We ran r2SCAN+rVV10 on Sr4Te3S [P2/c] and found that its bulk over shear modulus is 1.56, its longitudinal sound speed is 4.01 km/s, its transverse sound speed is 2.36 km/s, its mean sound speed is 2.61 km/s, its Debye temperature is 239 K and its minimum lattice thermal conductivity is 0.46 W/(m K).

When RhSrAs [P213, cubic] is calculated with DFT-r2SCAN (remark: metallic, and in good metals electrons carry most of the heat), the bulk over shear modulus is 4.13, the longitudinal sound speed is 4.16 km/s, the transverse sound speed is 1.78 km/s, the mean sound speed is 2.01 km/s, the Debye temperature is 210 K and the minimum lattice thermal conductivity is 0.53 W/(m K).

When Cu5PdSi2 [Immm, orthorhombic] is calculated with DFT-r2SCAN (remark: metallic, and in good metals electrons carry most of the heat), the bulk over shear modulus is 2.81, the longitudinal sound speed is 5.44 km/s, the transverse sound speed is 2.67 km/s, the mean sound speed is 3.00 km/s, the Debye temperature is 388 K and the minimum lattice thermal conductivity is 1.1 W/(m K).

When Zn2GeS4 [I-42m, tetragonal] is calculated with DFT-r2SCAN, the bulk over shear modulus is 1.73, the longitudinal sound speed is 4.77 km/s, the transverse sound speed is 2.72 km/s, the mean sound speed is 3.03 km/s, the Debye temperature is 325 K and the minimum lattice thermal conductivity is 0.74 W/(m K).

We ran r2SCAN+rVV10 on BiScSe [P4/nmm] (remark: metallic, and in good metals electrons carry most of the heat) and found that its bulk over shear modulus is 1.57, its longitudinal sound speed is 3.74 km/s, its transverse sound speed is 2.19 km/s, its mean sound speed is 2.43 km/s, its Debye temperature is 247 K and its minimum lattice thermal conductivity is 0.53 W/(m K).

We ran DFT-r2SCAN on Ru2Sr2As2N [C2/m, monoclinic] (remark: metallic, and in good metals electrons carry most of the heat) and found that its bulk over shear modulus is 1.94, its longitudinal sound speed is 4.63 km/s, its transverse sound speed is 2.56 km/s, its mean sound speed is 2.85 km/s, its Debye temperature is 314 K and its minimum lattice thermal conductivity is 0.74 W/(m K).

We ran DFT-r2SCAN on Ir6Sr4O19 [I23, cubic] and found that its bulk over shear modulus is 3.01, its longitudinal sound speed is 4.62 km/s, its transverse sound speed is 2.22 km/s, its mean sound speed is 2.49 km/s, its Debye temperature is 310 K and its minimum lattice thermal conductivity is 0.88 W/(m K).

When MoSeS [P-3m1, trigonal] is calculated with r2SCAN+rVV10, the bulk over shear modulus is 1.46, the longitudinal sound speed is 4.17 km/s, the transverse sound speed is 2.49 km/s, the mean sound speed is 2.76 km/s, the Debye temperature is 306 K and the minimum lattice thermal conductivity is 0.71 W/(m K).

When C11H8N2S [P21, monoclinic] is calculated with r2SCAN+rVV10, the bulk over shear modulus is 2.63, the longitudinal sound speed is 3.34 km/s, the transverse sound speed is 1.68 km/s, the mean sound speed is 1.88 km/s, the Debye temperature is 259 K and the minimum lattice thermal conductivity is 0.79 W/(m K).

We ran DFT-r2SCAN on Ga2Co3Fe [P-3m1, trigonal] (remark: metallic, and in good metals electrons carry most of the heat) and found that its bulk over shear modulus is 1.84, its longitudinal sound speed is 6.04 km/s, its transverse sound speed is 3.39 km/s, its mean sound speed is 3.77 km/s, its Debye temperature is 497 K and its minimum lattice thermal conductivity is 1.4 W/(m K).

When NaAl(AsO4)F [C2/c] is calculated with DFT-r2SCAN, the bulk over shear modulus is 1.63, the longitudinal sound speed is 7.01 km/s, the transverse sound speed is 4.07 km/s, the mean sound speed is 4.51 km/s, the Debye temperature is 603 K and the minimum lattice thermal conductivity is 1.7 W/(m K).

We ran DFT-r2SCAN on CoAlCr4S8 [F-43m] and found that its bulk over shear modulus is 2.22, its longitudinal sound speed is 6.45 km/s, its transverse sound speed is 3.42 km/s, its mean sound speed is 3.82 km/s, its Debye temperature is 438 K and its minimum lattice thermal conductivity is 1.1 W/(m K).

We ran r2SCAN+rVV10 on Ga2ZnTe3Se [P1, triclinic] and found that its bulk over shear modulus is 1.64, its longitudinal sound speed is 3.58 km/s, its transverse sound speed is 2.08 km/s, its mean sound speed is 2.30 km/s, its Debye temperature is 225 K and its minimum lattice thermal conductivity is 0.46 W/(m K).

We ran r2SCAN+U on Mn5NbP6O24 [P1, triclinic] and found that its bulk over shear modulus is 2.56, its longitudinal sound speed is 7.15 km/s, its transverse sound speed is 3.62 km/s, its mean sound speed is 4.06 km/s, its Debye temperature is 521 K and its minimum lattice thermal conductivity is 1.5 W/(m K).

We ran DFT-r2SCAN on Pt6PdCa2SrB2 [R-3m, rhombohedral] (remark: metallic, and in good metals electrons carry most of the heat) and found that its bulk over shear modulus is 2.26, its longitudinal sound speed is 4.33 km/s, its transverse sound speed is 2.28 km/s, its mean sound speed is 2.55 km/s, its Debye temperature is 297 K and its minimum lattice thermal conductivity is 0.75 W/(m K).

When YLa6S8 [Fm-3m, cubic] is calculated with r2SCAN+rVV10 (remark: metallic, and in good metals electrons carry most of the heat), the bulk over shear modulus is 1.86, the longitudinal sound speed is 5.13 km/s, the transverse sound speed is 2.87 km/s, the mean sound speed is 3.20 km/s, the Debye temperature is 320 K and the minimum lattice thermal conductivity is 0.68 W/(m K).

We ran r2SCAN+rVV10 on Y6SiTe5 [C2/m, monoclinic] (remark: metallic, and in good metals electrons carry most of the heat) and found that its bulk over shear modulus is 1.80, its longitudinal sound speed is 4.39 km/s, its transverse sound speed is 2.48 km/s, its mean sound speed is 2.75 km/s, its Debye temperature is 269 K and its minimum lattice thermal conductivity is 0.56 W/(m K).

When Mg6Sr2Si3 [P-62m, hexagonal] is calculated with DFT-r2SCAN (remark: metallic, and in good metals electrons carry most of the heat), the bulk over shear modulus is 1.44, the longitudinal sound speed is 5.91 km/s, the transverse sound speed is 3.55 km/s, the mean sound speed is 3.93 km/s, the Debye temperature is 403 K and the minimum lattice thermal conductivity is 0.86 W/(m K).

We ran DFT-r2SCAN on AlScTeO6 [P-31c, trigonal] and found that its bulk over shear modulus is 1.76, its longitudinal sound speed is 7.97 km/s, its transverse sound speed is 4.53 km/s, its mean sound speed is 5.03 km/s, its Debye temperature is 678 K and its minimum lattice thermal conductivity is 1.9 W/(m K).

We ran r2SCAN+rVV10 on Ba3P2Se8 [P-3m1, trigonal] and found that its bulk over shear modulus is 1.97, its longitudinal sound speed is 3.49 km/s, its transverse sound speed is 1.92 km/s, its mean sound speed is 2.14 km/s, its Debye temperature is 207 K and its minimum lattice thermal conductivity is 0.43 W/(m K).

When GaAgCa [C2/m, monoclinic] is calculated with DFT-r2SCAN (remark: metallic, and in good metals electrons carry most of the heat), the bulk over shear modulus is 2.06, the longitudinal sound speed is 4.12 km/s, the transverse sound speed is 2.24 km/s, the mean sound speed is 2.50 km/s, the Debye temperature is 265 K and the minimum lattice thermal conductivity is 0.61 W/(m K).

When TiZr2Se6 [C2/m, monoclinic] is calculated with r2SCAN+rVV10, the bulk over shear modulus is 1.46, the longitudinal sound speed is 3.56 km/s, the transverse sound speed is 2.13 km/s, the mean sound speed is 2.36 km/s, the Debye temperature is 242 K and the minimum lattice thermal conductivity is 0.52 W/(m K).

When V2PtBaO8 [P-3, trigonal] is calculated with DFT-r2SCAN, the bulk over shear modulus is 1.30, the longitudinal sound speed is 3.96 km/s, the transverse sound speed is 2.44 km/s, the mean sound speed is 2.69 km/s, the Debye temperature is 329 K and the minimum lattice thermal conductivity is 0.83 W/(m K).

We ran DFT-r2SCAN on AgPd3Y2Si4 [P-4m2, tetragonal] (remark: metallic, and in good metals electrons carry most of the heat) and found that its bulk over shear modulus is 2.77, its longitudinal sound speed is 5.39 km/s, its transverse sound speed is 2.66 km/s, its mean sound speed is 2.99 km/s, its Debye temperature is 343 K and its minimum lattice thermal conductivity is 0.89 W/(m K).

We ran DFT-r2SCAN on PtFeSrO6 [P312, trigonal] and found that its bulk over shear modulus is 2.55, its longitudinal sound speed is 5.25 km/s, its transverse sound speed is 2.66 km/s, its mean sound speed is 2.99 km/s, its Debye temperature is 376 K and its minimum lattice thermal conductivity is 1.1 W/(m K).

We ran DFT-r2SCAN on Ga2RhMg [P21/c, monoclinic] (remark: metallic, and in good metals electrons carry most of the heat) and found that its bulk over shear modulus is 1.98, its longitudinal sound speed is 5.07 km/s, its transverse sound speed is 2.79 km/s, its mean sound speed is 3.11 km/s, its Debye temperature is 365 K and its minimum lattice thermal conductivity is 0.92 W/(m K).

When Sn4IrMg [I4/mcm, tetragonal] is calculated with DFT-r2SCAN (remark: metallic, and in good metals electrons carry most of the heat), the bulk over shear modulus is 4.20, the longitudinal sound speed is 3.35 km/s, the transverse sound speed is 1.43 km/s, the mean sound speed is 1.61 km/s, the Debye temperature is 170 K and the minimum lattice thermal conductivity is 0.44 W/(m K).

We ran DFT-r2SCAN on Sn2Pd3Y [P63/mmc, hexagonal] (remark: metallic, and in good metals electrons carry most of the heat) and found that its bulk over shear modulus is 3.07, its longitudinal sound speed is 4.27 km/s, its transverse sound speed is 2.03 km/s, its mean sound speed is 2.29 km/s, its Debye temperature is 254 K and its minimum lattice thermal conductivity is 0.64 W/(m K).

We ran DFT-r2SCAN on Pt3MnSr2Si4 [P-4m2, tetragonal] (remark: metallic, and in good metals electrons carry most of the heat) and found that its bulk over shear modulus is 2.18, its longitudinal sound speed is 4.63 km/s, its transverse sound speed is 2.47 km/s, its mean sound speed is 2.76 km/s, its Debye temperature is 311 K and its minimum lattice thermal conductivity is 0.76 W/(m K).

When CoCr9B6 [I4/m, tetragonal] is calculated with DFT-r2SCAN (remark: metallic, and in good metals electrons carry most of the heat), the bulk over shear modulus is 1.07, the longitudinal sound speed is 8.30 km/s, the transverse sound speed is 5.36 km/s, the mean sound speed is 5.88 km/s, the Debye temperature is 837 K and the minimum lattice thermal conductivity is 2.4 W/(m K).

When FeScC2 [P4/nmm, tetragonal] is calculated with DFT-r2SCAN (remark: metallic, and in good metals electrons carry most of the heat), the bulk over shear modulus is 1.80, the longitudinal sound speed is 7.82 km/s, the transverse sound speed is 4.42 km/s, the mean sound speed is 4.91 km/s, the Debye temperature is 671 K and the minimum lattice thermal conductivity is 1.9 W/(m K).

When LiPF6 [R-3] is calculated with DFT-r2SCAN, the bulk over shear modulus is 1.07, the longitudinal sound speed is 4.27 km/s, the transverse sound speed is 2.75 km/s, the mean sound speed is 3.02 km/s, the Debye temperature is 409 K and the minimum lattice thermal conductivity is 1.1 W/(m K).